Calculated properties

Q: What does r2SCAN+D3(BJ) give for O6 Se1 Te1 [Pnn2, #34]?
A: The mean electronic relative permittivity is 4.195 and the long-wavelength refractive index (mean over directions) is 2.048.

Task: estimate the DFT (r2SCAN) result for Ni5 S1 Sn1 [P4/mmm, #123].
Answer: unscreened plasma energy of free electrons 4.01 eV, least unscreened plasma energy over polarisations 3.81 eV, lowest plasmon 19.36 eV, plasmonic quality −ε1/ε2 at 633 nm 0.29, sunlight absorbed by an opaque piece 41 % and daylight through a 10 nm film 28 %

Q: What does r2SCAN+rVV10 give for Si1 Te3 V1 [P$\bar{1}$, #2]?
A: The sizes of spin moments (with spin-orbit coupling, V) is 2.14 μB and the net spin moment (with spin-orbit coupling) is 2.10 μB per formula unit.

Task: estimate the DFT (r2SCAN) result for In1 Pd2 Ru1 Sc4 [R$\bar{3}$m, #166].
Answer: reflectance (450 nm) 45 %, reflectance (550 nm) 42 %, reflectance (633 nm) 40 % and reflectance (650 nm) 40 %

Q: What does DFT (r2SCAN) give for Cr1 Cu4 Sn1 [F$\bar{4}$3m, #216]?
A: The site moments (Cr) is 3.77 μB and the site moments (Sn) is -0.07 μB.

Task: estimate the r2SCAN + SOC result for AcCuSbH [P3m1].
Answer: r2SCAN gap with the coupling 0.40 eV

Task: estimate the DFT (r2SCAN) result for Na3Eu(CO3)3 [Ama2].
Answer: mean Bader basin volume (Na) 8.3 Å³, mean Bader basin volume (Eu) 14.6 Å³, mean Bader basin volume (C) 3.3 Å³ and mean Bader basin volume (O) 15.4 Å³

Q: What does HISS give for As1 O6 Sn1 Ta1 [P312, #149] (remark: without LO-TO splitting)?
A: The top optical phonon is 824 cm⁻¹.

Q: What does r2SCAN+rVV10 give for Au(111) with a TiIr$_{3}$(100) overlayer, coincidence cell 2?
A: The work of separation is 3.97 J/m², the shortest distance across is 2.75 Å and the contact potential is -0.108 eV.

Q: What does r2SCAN+rVV10 give for Si$_{3}$Ge(110) [diamond structure (100)] with a RuAl(100) overlayer (remark: this method failed a lab check: work of separation)?
A: The work of separation is 5.82 J/m².

Q: What does r2SCAN+rVV10 give for Fd-3m ZnGa2O4(111) on I41/a SrAu2O4(100)?
A: The work of separation is 1.89 J/m², the shortest distance across is 1.85 Å and the interface dipole is -1.64 eV.

Task: estimate the r2SCAN+rVV10 result for the (110) surface of In2Te2Se [Cc] (remark: may be polar).
Answer: surface energy 0.52 J/m²

Q: What does DFT (r2SCAN) give for KCr3Se3 [P63/m] (at 300 K)?
A: The median speed (heat carriers along the worst direction) is 1.1 km/s and the median lifetime (heat carriers along the worst direction) is 16 ps.

Q: What does r2SCAN + SOC give for Ag1 Ca2 Co1 N1 [P4/mmm, #123]?
A: The orbital moments (spins along c, Co) is 0.038 μB and the orbital moments (spins along a, Co) is 0.050 μB.

Task: estimate the DFT (PBEsol) result for AgAu4PbSn2 [Pmm2].
Answer: density of states within about 0.2 eV of the Fermi level 0.338 states/eV per atom

Q: What does optB88-vdW give for Al1 Ni1 Rh1 Ti1 [F$\bar{4}$3m, #216]?
A: The energy of formation is -0.78 eV per atom.

Task: estimate the HISS result for Cd1 Mg2 Sn2 Te5 [R3m, #160] (using the Mg$_{2}$CdZn$_{2}$Te$_{5}$ cell parameters).
Answer: computed band gap 0.47 eV

Task: estimate the hybrid DFT (HSE06) result for K1 Li1 Te1 [P4/nmm, #129].
Answer: shear modulus (Hill average) 12.68 GPa, Young's modulus (Hill average) 31.57 GPa, elastic constant C11 41.69 GPa, elastic constant C12 8.24 GPa, elastic constant C13 13.81 GPa and elastic constant C33 31.13 GPa

Q: What does r2SCAN+rVV10 give for Se6 Ta1 Zr2 [C2/m, #12]?
A: The bulk modulus is 36 GPa.

Q: What does Boltzmann equation in r2SCAN+rVV10 give for Ga2 In1 N3 [Imm2, #44] (temperature: 300)?
A: The mean lattice thermal conductivity in r2SCAN with dispersion forces at 300 K is 84.6 W/(m K), the lattice thermal conductivity in its worst direction at 300 K by the Boltzmann equation in r2SCAN is 75.21 W/(m K), the ratio of the best direction's lattice thermal conductivity to the worst's at 300 K by the Boltzmann equation in r2SCAN is 1.33, the mean width of the phonons, as a share of their frequency, at 300 K by the Boltzmann equation in r2SCAN is 0.23 % and the share of the lattice thermal conductivity that is tunnelling between modes at 300 K by the Boltzmann equation in r2SCAN is 0.09 %.

Q: What does DFT (r2SCAN) give for Nb1 Ni2 Si4 Ti1 [P4mm, #99]?
A: The magnetisation is 0.15 T and the spin polarisation at Fermi level is 8 %.

Task: estimate the DFT (r2SCAN) result for YScCu [I4mm].
Answer: lattice constant a 3.351 Å and lattice constant c 12.02 Å

Task: estimate the hybrid DFT (HSE06) result for Hf1 La1 N2 [R$\bar{3}$m, #166] (remark: without LO-TO splitting).
Answer: top optical phonon 576 cm⁻¹

Q: What does DFT (r2SCAN) give for Fe1 Mn2 N2 [I4/mmm, #139]?
A: The cohesive energy is 4.60 eV/atom and the density is 6.26 g/cm³.

Q: What does DFT (r2SCAN) give for K1 Na2 O15 Si6 Y1 [Imma, #74]?
A: The gap slope with pressure is 72.3 meV/GPa, the computed gap slope with log volume is -4.67 eV, the computed least direct gap slope with log volume is -4.72 eV and the hydrostatic bulk modulus is 64.7 GPa.

Q: What does hybrid DFT (HSE06) give for Mg incorporated on the In sublattice (Mg$_{\mathrm{In}}$) in Al2 In1 Sb3 [Cc, #9]?
A: The transition level above valence band (0/-1) is 0.03 eV and the transition level below conduction band (0/-1) is 1.59 eV.

Q: What does hybrid DFT (HSE06) give for Lu3AsS3 [Pm-3m]?
A: The computed least direct gap is 0.89 eV and the computed band gap with spin-orbit coupling is 0.78 eV.

Q: What does DFT (r2SCAN) give for P5 Pr1 [P2$_{1}$/m, #11] (T = 300 K)?
A: The median speed (heat carriers along the best direction) is 2.1 km/s and the median lifetime (heat carriers along the best direction) is 16 ps.

Task: estimate the r2SCAN+U result for Cr1 Mn1 O8 P2 [P2$_{1}$/m, #11] (T = 300 K).
Answer: lattice thermal conductivity 10 W/(m K), isotopically pure lattice thermal conductivity 10 W/(m K), lattice thermal conductivity in 100 nm grains 6.0 W/(m K), lattice thermal diffusivity 4.3 mm²/s, isochoric heat capacity 2.41 MJ/(m³ K) and heat capacity weighted anharmonic linewidth percent of frequency 1.3

Q: What does RPBE give for the (103) Co4 Mn2 Y3 surface [I4$_{1}$/amd, #141] (remark: on (103), next to Co, Mn and Y)?
A: The barrier to splitting adsorbed N2 in RPBE is 0.18 eV.

Q: What does DFT (r2SCAN) give for RbKH2Cl4 [I422]?
A: The energy above hull is 4 meV/atom, the cohesive energy is 2.87 eV/atom and the density is 2.23 g/cm³.

Task: estimate the hybrid DFT (HSE06) result for Se4 Ti1 V1 [P2/m, #10].
Answer: computed band gap 0.00 eV